{"formula": "NbAgTe2", "sg": "Cm, monoclinic", "xc": "r2SCAN+rVV10", "density of states at the Fermi energy including spin-orbit interaction [per eV per atom]": 0.23}
{"formula": "Ag8Pd3", "sg": "C2/m, monoclinic", "xc": "EAM (force field)", "remark": "without LO-TO splitting", "highest optical phonon frequency at Γ [cm-1]": 182}